First-principles data

Q: What does r2SCAN+U give for Ca3LaMn4O12 (space group Pm, monoclinic)?
A: The logarithmic volume derivative of the magnetic moment is 0.55 and the bulk modulus (K) is 183 GPa.